First-principles data

crystal	space group	functional	VB1–VB2 splitting [eV]
LiAg$_{2}$ScF$_{6}$	P2$_{1}$/c, no. 14	r2SCAN meta-GGA	0.00
Cu1 Se7 Sn1 Tb3	P6$_{3}$	r2SCAN meta-GGA	0.00
LuTa$_{3}$O$_{9}$	Pnma, no. 62	r2SCAN meta-GGA	0.05
Sr$_{2}$ScVO$_{6}$	Fm-3m, no. 225	r2SCAN meta-GGA	0.00
chalcopyrite ZnGeP2	I-42d	r2SCAN meta-GGA	0.01
RbAcPdO3	C2/m	r2SCAN meta-GGA	0.22
Cs$_{2}$AgLaBr$_{6}$	Fm-3m, no. 225	r²SCAN+rVV10	0.00
CoTaO4	P2/c	r²SCAN+U	0.47
BaMg$_{2}$Bi$_{2}$	P-3m1, no. 164	r²SCAN+rVV10	0.00
Na$_{3}$Pr$_{2}$TbTe$_{6}$	C2/m, no. 12	r²SCAN+rVV10	0.00
Bi2O2(SO3)	P1	r2SCAN meta-GGA	1.23
KAgMgS$_{2}$	P2/c, no. 13	r²SCAN+rVV10	0.55
Ba$_{2}$MgZrS$_{5}$	Cmc2$_{1}$, no. 36	r²SCAN+rVV10	0.04
Zr$_{5}$Ti$_{7}$O$_{24}$	Pc, no. 7	r2SCAN meta-GGA	0.00
LaMgB5O10	P21/c	r2SCAN meta-GGA	0.00
C$_{19}$H$_{16}$O$_{2}$	P-1, no. 2	r²SCAN+rVV10	0.04
C$_{6}$H$_{4}$Br$_{2}$S	P2$_{1}$/c, no. 14	r²SCAN+rVV10	0.00
Ga2Al2As2O9	Pbam	r2SCAN meta-GGA	0.00
C$_{15}$H$_{10}$ClNO$_{2}$	P-1, no. 2	r²SCAN+rVV10	0.09
W2MoTe4Se2	P3m1	r²SCAN+rVV10	0.16
CaAc$_{2}$H$_{8}$	Immm, no. 71	r2SCAN meta-GGA	0.78
Ca$_{2}$LaPaO$_{6}$	R3, no. 146	r2SCAN meta-GGA	0.03
C$_{2}$H$_{5}$CuINS	P31c, no. 159	r²SCAN+rVV10	0.00
NaAg$_{2}$ScBr$_{6}$	R3, no. 146	r²SCAN+rVV10	0.00
Li$_{2}$GaH$_{5}$	I4$_{1}$/amd, no. 141	r2SCAN meta-GGA	0.39
AlSiP3	Pnma	r2SCAN meta-GGA	0.00
Sr5Ga6O14	P21/c	r2SCAN meta-GGA	0.00
K$_{2}$CuTaSe$_{4}$	Fddd, no. 70	r²SCAN+rVV10	0.00
Rb$_{2}$P$_{3}$	Fddd, no. 70	r²SCAN+rVV10	0.00
Na$_{2}$CaZrSi$_{2}$O$_{7}$F$_{2}$	P2$_{1}$/c, no. 14	r2SCAN meta-GGA	0.00
Ba$_{2}$(NO$_{3}$)(OH)$_{3}$	P-62m, no. 189	r2SCAN meta-GGA	0.13
TlIBr2	R-3m	r²SCAN+rVV10	0.00